Calculated properties

compound & symmetry & functional & remark & result \\
\hline
Rh4InAs3 & Pm & r²SCAN & - & unit cell volume (Z = 1) 130.2 Å³; volume per atom 16.27 Å³ \\
B19 RhMo & #51 & r²SCAN & - & unit cell volume (4 atoms) 57.91 Å³; volume per atom 14.48 Å³ \\
fcc Pt & - & EAM (force field) & - & unit cell volume (4 atoms) 62.84 Å³ \\
AlFe$_2$B$_2$ & #127 & r²SCAN & - & unit cell volume (Z = 2) 88.00 Å³; volume per atom 8.800 Å³ \\
GaAl2P3 & P3m1 & r²SCAN & - & unit cell volume (Z = 1) 122.8 Å³; volume per atom 20.46 Å³ \\
NiRu$_3$Sc$_2$ & #166 & r²SCAN & - & unit cell volume (hexagonal axes, 18 atoms) 279.5 Å³ \\
Mn2CoRh9 & P4/mmm & r²SCAN & - & unit cell volume (Z = 1) 162.6 Å³ \\
bcc Ba & - & LDA & - & unit cell volume (2 atoms) 100.0 Å³ \\
Zn$_5$ScLu$_5$Si & #35 & PBEsol & - & unit cell volume (24 atoms) 469.4 Å³; volume per atom 19.56 Å³ \\
B1 CaO & - & r²SCAN+D3(BJ)-ATM & - & unit cell volume 109.2 Å³; number of atoms in the cell 8; volume per atom 13.64 Å³ \\
Al$_3$B$_3$N$_5$As & #8 & rev-vdW-DF2 & - & unit cell volume 301.1 Å³; number of formula units Z 2 \\
AuPtBa$_2$ & #38 & r²SCAN+SOC & - & unit cell volume 251.1 Å³; number of formula units Z 2; volume per atom 31.38 Å³ \\
In4GaP2As3 & Imm2 & PBEsol & - & unit cell volume 529.5 Å³; number of formula units Z 2; volume per atom 26.48 Å³ \\
Cd3SeTe2 & C222 & Stillinger-Weber (force field) & - & unit cell volume (12 atoms) 363.4 Å³ \\
Ir$_3$VNbMgSb$_3$ & #8 & r²SCAN & - & unit cell volume (18 atoms) 350.1 Å³ \\
SnTe & #109 & PET-OMat-S (machine-learned potential) & - & unit cell volume 266.6 Å³; number of atoms in the cell 8 \\
Pd$_3$Mg$_2$As$_2$ & #12 & r²SCAN & - & unit cell volume (14 atoms) 237.3 Å³; volume per atom 16.95 Å³ \\
Rh$_2$KP$_2$ & #139 & r²SCAN+SOC & - & unit cell volume (Z = 2) 199.7 Å³ \\
NbTaCN & #123 & r²SCAN & - & unit cell volume 43.76 Å³; number of formula units Z 1 \\
Sn$_3$MgO$_4$ & #25 & LDA & - & unit cell volume (8 atoms) 135.2 Å³ \\
AlCuAg & #156 & PBEsol & - & unit cell volume 43.61 Å³; number of atoms in the cell 3; volume per atom 14.54 Å³ \\
Al$_3$PAs$_2$ & #8 & PET-MAD-S 1.6+D3(BJ) (machine-learned potential) & - & unit cell volume 522.8 Å³; number of atoms in the cell 24; volume per atom 21.78 Å³ \\
Al$_3$Zn$_3$Ti$_2$ & #47 & r²SCAN & - & unit cell volume (Z = 1) 119.2 Å³; volume per atom 14.90 Å³ \\
NbTi$_4$C$_2$N$_3$ & #160 & GFN1-xTB (tight binding) & - & unit cell volume (hexagonal axes) 267.6 Å³; number of atoms in the cell 30 \\
InNbF$_3$ & #221 & r²SCAN & doubtful: two programs disagree under PBEsol & unit cell volume 79.13 Å³; number of formula units Z 1; volume per atom 15.83 Å³ \\
Pb$_3$Zr$_5$S & #193 & r²SCAN & - & unit cell volume (18 atoms) 392.6 Å³ \\
chalcopyrite InCuS$_2$ & - & LDA & - & unit cell volume (Z = 4) 321.7 Å³; volume per atom 20.11 Å³ \\
AgBiSeCl2 & Cmcm & rev-vdW-DF2 & - & unit cell volume 507.4 Å³; number of formula units Z 4 \\
Cu3Au-type Pt$_3$V & - & SevenNet-l3i5 (machine-learned potential) & - & unit cell volume (Z = 1) 60.50 Å³ \\
NiB$_2$O$_4$ & #122 & r²SCAN+U & - & unit cell volume 757.7 Å³; number of formula units Z 12 \\
NiPu$_2$ & #189 & PBEsol & not the ground state & unit cell volume 180.7 Å³; number of atoms in the cell 9 \\
Zn$_4$CdS$_4$Te & #160 & PBEsol+D3(BJ) & - & unit cell volume (hexagonal axes, 30 atoms) 645.8 Å³; volume per atom 21.53 Å³ \\